Q: What does DFT (r2SCAN) give for Al1 Tc1 Ti2 [Fm-3m]?
A: The formation energy from the elements is -0.52 eV atom⁻¹.

Q: What does DFT (r2SCAN) give for NaScCr2O8·2H2O [C2/c]?
A: The formation energy from the elements is -1.90 eV atom⁻¹.

Task: estimate the DFT (r2SCAN) result for Fr2RbPdF6 [I4/mmm].
Answer: formation energy from the elements -2.45 eV atom⁻¹

Task: estimate the r2SCAN+rVV10 result for Ba1 Cu1 Si1 Te3 [Pc].
Answer: formation energy from the elements -0.79 eV atom⁻¹

Task: estimate the DFT (r2SCAN) result for Sc4PS4 [I4/m].
Answer: formation energy from the elements -2.02 eV atom⁻¹

Task: estimate the DFT (r2SCAN) result for Ir1 Rh1 W2 [Pmma] (1:1 superlattice).
Answer: formation energy from the elements -0.22 eV atom⁻¹

Task: estimate the DFT (r2SCAN) result for Cl2 Li2 Se2 Sn1 [P-3m1].
Answer: formation energy from the elements -1.33 eV atom⁻¹

Q: What does r2SCAN+U give for Fe4 O9 W1 [P-1]?
A: The formation energy from the elements is -1.80 eV atom⁻¹.

Task: estimate the r2SCAN+SOC result for Ba3 Cu6 Mg2 Zn1 [C2/m] (remark: doubtful: it includes the strain energy of another functional's geometry).
Answer: formation energy from the elements -0.07 eV atom⁻¹

Q: What does r2SCAN+rVV10 give for Mn4TlAl [Cmmm] (remark: doubtful: the reference from which the result counts may be unsound)?
A: The formation energy from the elements is 0.48 eV atom⁻¹.

Q: What does DFT (r2SCAN) give for Ga2Ge [P2/m]?
A: The formation energy from the elements is 0.07 eV atom⁻¹.

Task: estimate the r2SCAN+SOC result for MgInZr8Ag2 [I4/mmm] (remark: doubtful: it includes the strain energy of another functional's geometry).
Answer: formation energy from the elements -0.14 eV atom⁻¹

Q: What does DFT (r2SCAN) give for F6 K2 Mg1 Na1 [Fm-3m]?
A: The formation energy from the elements is -2.93 eV atom⁻¹.

Task: estimate the WC result for C3 Ge3 Hf1 Ta5 [P3m1] (remark: doubtful: it includes the strain energy of another functional's geometry).
Answer: formation energy from the elements 0.15 eV atom⁻¹

Task: estimate the DFT (r2SCAN) result for La1 Mo6 Se8 [R-3].
Answer: formation energy from the elements -0.89 eV atom⁻¹

Q: What does DFT (r2SCAN) give for Hf3 Ni2 Zn3 [P-62m]?
A: The formation energy from the elements is -0.36 eV atom⁻¹.